| crystal | space group | method | remark | result |
|---|---|---|---|---|
| ScSe (scandium monoselenide) | P-6m2 | r2SCAN | - | cell volume V 41.28 Å³; number of formula units Z 1 |
| Ir (iridium) | - | rSCAN | - | cell volume V 57.21 Å³; number of atoms in the cell 4 |
| TiTaRu2 | P4/mmm | PBEsol | - | cell volume V (Z = 1) 59.06 Å³ |
| NbMo<sub>2</sub>CN<sub>2</sub> | I4mm | SevenNet-l3i5 (machine-learned potential) | doubtful: it relaxed to a cell whose proportions differ from the given one's by over 8% | cell volume V 136.5 Å³; number of atoms in the cell 12; volume per atom 11.38 Å³ |
| C<sub>4</sub>H<sub>15</sub>B<sub>11</sub>Br<sub>6</sub>Si | P-1 | HSE06+D3 | - | cell volume V (Z = 2) 1008 Å³ |
| ordered Sc<sub>0.25</sub>Al<sub>0.75</sub>N | Pm-3m | PBE | - | cell volume V 75.43 Å³; number of atoms in the cell 8; volume per atom 9.429 Å³ |
| zinc-blende AlP | F-43m | OFR2 | - | cell volume V (Z = 4) 163.1 Å³ |
| SnGe<sub>2</sub>Si<sub>9</sub> | Cm | PBEsol | - | cell volume V 515.2 Å³; number of formula units Z 2; volume per atom 21.47 Å³ |
| ZnAu<sub>2</sub>IrSc<sub>4</sub> | R-3m | PET-OMAD-S (machine-learned potential) | - | cell volume V (hexagonal axes, 24 atoms) 431.5 Å³; volume per atom 17.98 Å³ |
| TiSb (titanium monoantimonide) | P2<sub>1</sub>3 | HSE12s | - | cell volume V 153.2 Å³; number of formula units Z 4 |
| BaCoS<sub>2</sub>O<sub>8</sub> | R-3 | r2SCAN+U | - | cell volume V (hexagonal axes) 934.6 Å³; number of formula units Z 6 |
| Nb (columbium) | - | PBEsol | - | cell volume V 34.93 Å³; number of atoms in the cell 2 |
| PtRb<sub>4</sub>As<sub>2</sub> | C2/m | r2SCAN | - | cell volume V (Z = 2) 561.9 Å³ |
| Mn<sub>3</sub>Ta<sub>2</sub>Ge | P6<sub>3</sub>/mmc | r2SCAN | - | cell volume V 167.3 Å³; number of atoms in the cell 12; volume per atom 13.94 Å³ |
| BeCaSi | F-43m | HSE12s | - | cell volume V (Z = 4) 246.1 Å³ |
| hexagonal Laves phase Fe<sub>2</sub>Ta | - | PBE | - | cell volume V 155.8 Å³; number of formula units Z 4 |